Simulation summary

Q: What does DFT-HSE06 give for ScAgNa2Cl6 [R-3, No. 148] (remark: doubtful: it includes the strain energy of another functional's geometry)?
A: The mixing enthalpy with respect to R-3 Na3ScCl6 and R-3 Ag3ScCl6 is 4.124 meV atom⁻¹.